DFT results

With DFT (PBEsol), we obtain for monoclinic NiPtCu8 (#10) a cell volume V (10 atoms) of 116.7 Å³. With DFT (r2SCAN), we obtain for trigonal BaZrAs2O8 (#147) a cell volume V (Z = 1) of 188.5 Å³. Calculations on Pb2CdHgSe4 (I-42m) with DFT (PBEsol) yield a cell volume V of 534.4 Å³ and a number of formula units Z of 2. With DFT (PBEsol), we obtain for Cs3SeO4H (P-43m) a cell volume V (9 atoms) of 222.2 Å³. Calculations on orthorhombic lanthanum ditelluride (LaTe2) (#28) with r²SCAN+rVV10 yield a cell volume V (Z = 4) of 384.4 Å³ and a volume per atom of 32.03 Å³. Calculations on monoclinic P8Cl (#12) with r²SCAN+rVV10 yield a cell volume V of 757.4 Å³ and a number of formula units Z of 4. Calculations on monoclinic Ti2SnO6 (#14) with r²SCAN+rVV10 yield a cell volume V (Z = 8) of 775.4 Å³. With DFT (r2SCAN), we obtain for tetragonal LaOsIrP (#129) a cell volume V (Z = 2) of 157.8 Å³ and a volume per atom of 19.72 Å³. With HSE06+D3, we obtain for alpha-TeO2 (P41212) a cell volume V (Z = 4) of 171.7 Å³ and a volume per atom of 14.31 Å³. With DFT (r2SCAN), we obtain for ilmenite-type TiSnO3 a cell volume V (hexagonal axes) of 482.7 Å³ and a number of formula units Z of 6. With DFT (r2SCAN), we obtain for rhombohedral RbBa2TlI6 (#146) a cell volume V (hexagonal axes, Z = 3) of 1620 Å³. With SevenNet-0 (machine-learned potential), we obtain for tetragonal CuGa2PSe2 (#119) a cell volume V (12 atoms) of 263.1 Å³ and a volume per atom of 21.93 Å³. Calculations on cubic MgTiNi2 (#225) with SCAN yield a cell volume V (Z = 4) of 210.5 Å³. Calculations on monoclinic Ba2ZnV2O8 (#14) with PBE0 yield a cell volume V (52 atoms) of 797.2 Å³. Calculations on AlB2-type zirconium diboride with rev-vdW-DF2 yield a cell volume V (3 atoms) of 30.66 Å³. With r²SCAN+rVV10, we obtain for rhombohedral KLiS·3H2O (#146) a cell volume V (hexagonal axes) of 432.0 Å³, a number of atoms in the cell of 36 and a volume per atom of 12.00 Å³. With DFT (PBE), we obtain for MnTe (R-3m) a cell volume V (hexagonal axes) of 144.8 Å³ and a number of atoms in the cell of 6. Calculations on trigonal InAl5As3P3 (#156) with DFT (PBEsol) yield a cell volume V (12 atoms) of 268.9 Å³. Calculations on tetragonal EuNiSn3 (#107) with PET-OMat-S (machine-learned potential) yield a cell volume V of 244.4 Å³ and a number of formula units Z of 2. With PET-OMat-S (machine-learned potential), we obtain for monoclinic HfSnW2N4O4 (#8) a cell volume V (Z = 2) of 339.8 Å³. Calculations on monoclinic Zr4C3 (#15) with DFT (r2SCAN) yield a cell volume V of 420.6 Å³ and a number of atoms in the cell of 28. Calculations on Ag2CuSn (P4/mmm) with PET-OMat-S (machine-learned potential) yield a cell volume V of 71.51 Å³ and a number of atoms in the cell of 4. With DFT (PBEsol), we obtain for orthorhombic Pt2CuAl (#65) a cell volume V of 109.3 Å³ and a number of formula units Z of 2. Calculations on Ta4Mo3 (R-3m) with MACE-MPA-0 (machine-learned potential) yield a cell volume V (hexagonal axes, Z = 3) of 355.9 Å³ and a volume per atom of 16.95 Å³.